Computed values

(011) RbCdBr₃ surface (Pnma), Br-terminated, with Cd beneath, from the bulk band edges | r2SCAN+rVV10 | surface ionization potential (IP): 6.96 eV
(131) MnFeB₃ surface (Cmcm) | r2SCAN | molecular H₂O adsorption energy (DFT, r2SCAN): -0.56 eV
Al₂GaB₆ (R3̄m) | r2SCAN-L | volume per atom: 8.8 A^3/atom
VPd6Tl (P4/mmm) | r2SCAN | DOS(E_F): 0.56 per eV per atom